First-principles data

monoclinic Sr2AgBiS4 [P2/m]
functional: HSE
calculated band gap: 1.83 eV

tetragonal RbEuBi [P4/nmm]
functional: r²SCAN+rVV10
volume: 44.8 Å³/atom